Calculated properties

Hf₁₀In₃Sb₃ in Fmm2
functional: r²SCAN+rVV10
bulk modulus B0: 125 GPa

β-Zr₂N₂S
functional: r²SCAN+rVV10
bulk modulus B0: 175 GPa

Ta₃Ir₄Al₂Sb₃ in P4/mmm
functional: r²SCAN+rVV10
bulk modulus B0: 189 GPa

SbSc₃Se₆ in P2₁/m
functional: PET-OMat-S+D3(BJ) (machine-learned potential)
bulk modulus B0: 59 GPa

CaO
functional: DFT-PBEsol
bulk modulus B0: 116 GPa
measured: bulk modulus = 111 GPa (lime, 298 K, isothermal)

Y₄NiRh₃ in Pmmm
functional: DFT-r2SCAN
bulk modulus B0: 108 GPa

CoPd₃S in R3̄c
functional: DFT-PBEsol
bulk modulus B0: 189 GPa

Bi₇Ta₃O₁₈ in C2/m
functional: DFT-r2SCAN
bulk modulus B0: 85 GPa

LiErSe₂ in R3̄m
functional: DFT-r2SCAN
bulk modulus B0: 46 GPa

MgTiIrAl in F4̄3m
functional: DFT-PBEsol
bulk modulus B0: 159 GPa

Sr₃Pt₄As₄ in Pmmm
functional: DFT-r2SCAN
bulk modulus B0: 90 GPa

BiAlO₃ in P2₁/m
functional: DFT-r2SCAN
bulk modulus B0: 78 GPa

AgCuNi₂O₄ in P6̄m2
functional: DFT-PBEsol
bulk modulus B0: 173 GPa

ZrRhGa in P-62m
functional: DFT-r2SCAN
bulk modulus B0: 163 GPa

Pt₈Ga₂As in P4/mmm
functional: DFT-r2SCAN
bulk modulus B0: 224 GPa

Heusler Cu₂ZrIn
functional: DFT-r2SCAN
bulk modulus B0: 130 GPa

TiFePd₄ in Cmmm
functional: DFT-r2SCAN
bulk modulus B0: 172 GPa

Pd4Si in Cmmm
functional: DFT-r2SCAN
bulk modulus B0: 176 GPa
measured: Pd4Si (amorphous): bulk modulus = 182 GPa (298 K, derived from measured elastic constants)

Ta₅Ru in C2/m
functional: DFT-r2SCAN
bulk modulus B0: 225 GPa

KLi3Si4O10 in C2/m
functional: r²SCAN+rVV10
bulk modulus B0: 56 GPa

BaRu₂Ga₃ in Cmcm
functional: DFT-r2SCAN
bulk modulus B0: 97 GPa

CdIn₂PbAs₄ in I4̄2m
functional: PET-OMAD-S (machine-learned potential)
bulk modulus B0: 50 GPa

YWN₃ in C2/c
functional: DFT-r2SCAN
bulk modulus B0: 72 GPa

VPd6Sn in P4/mmm
functional: DFT-r2SCAN
bulk modulus B0: 174 GPa

BaMg₄Si₂ in Cmmm
functional: DFT-r2SCAN
bulk modulus B0: 48 GPa

C4H10N8NiS2 in C2/c
functional: r²SCAN+rVV10
bulk modulus B0: 26 GPa

BaCoRhO6 in P1
functional: r²SCAN+U
bulk modulus B0: 102 GPa

HfZr₃Zn₂ in P4/mmm
functional: DFT-r2SCAN
bulk modulus B0: 106 GPa

double perovskite Ca₂AlNbO₆
functional: DFT-r2SCAN
bulk modulus B0: 189 GPa

La₁₀In₃As₃ in P6̄2m
functional: DFT-r2SCAN
bulk modulus B0: 50 GPa

PrPtGa in Pnma
functional: DFT-r2SCAN
bulk modulus B0: 107 GPa

V₁₁Mn₈Al₅ in C2/m
functional: DFT-PBEsol
bulk modulus B0: 185 GPa